Computed values

## NaAlSn2Sb4 (space group I-4)
r²SCAN results
unit cell volume (Z = 2): 557.0 Å³

## Al$_{2}$CuCa (space group Cmcm)
r²SCAN results
unit cell volume: 307.5 Å³
number of formula units Z: 4
volume per atom: 19.22 Å³

## Zn$_{2}$Mg$_{2}$S$_{3}$Te (space group P3m1)
GGA-PBEsol results
unit cell volume: 184.1 Å³
number of atoms in the cell: 8

## ZrPbO$_{3}$ (space group Amm2)
PET-OMat-S (machine-learned potential) results
unit cell volume: 150.0 Å³
number of atoms in the cell: 10